First-principles data

Compound & Space group & Method & Result \\
\hline
Y2MgRh4Ge3 & P-4m2 & r2SCAN & volume of the conventional unit cell (10 atoms) 177.7 Å³ \\
Nb2Au2C & P-3m1, trigonal & r2SCAN & volume of the conventional unit cell 78.55 Å³; number of atoms in the cell 5; volume per atom 15.71 Å³ \\
LaAlTa2O8 & Cmmm, orthorhombic & WC & volume of the conventional unit cell (24 atoms) 297.5 Å³; volume per atom 12.39 Å³ \\
hexagonal close-packed rhodium & - & PBEsol & volume of the conventional unit cell (2 atoms) 27.41 Å³ \\
Ti3Nb2Mn5 & R-3m, rhombohedral & r2SCAN & volume of the conventional unit cell (hexagonal axes) 897.6 Å³; number of atoms in the cell 60 \\
Hf2GeSi3 & I-4m2, tetragonal & r2SCAN & volume of the conventional unit cell (24 atoms) 397.9 Å³; volume per atom 16.58 Å³ \\
In2GaAlAs4 & I-4, tetragonal & rev-vdW-DF2 & volume of the conventional unit cell 421.9 Å³; number of formula units Z 2 \\
Sn2GeSiO8 & C2, monoclinic & PBEsol & volume of the conventional unit cell 378.4 Å³; number of formula units Z 2 \\